Simulation summary

| crystal | space group | theory | result |
|---|---|---|---|
| AuV6Ge | Pm-3 | r²SCAN | volume of the conventional unit cell 113.4 Å³; number of atoms in the cell 8; volume per atom 14.17 Å³ |
| PtCuSbS3 | P212121 | r²SCAN+rVV10 | volume of the conventional unit cell (Z = 4) 463.9 Å³; volume per atom 19.33 Å³ |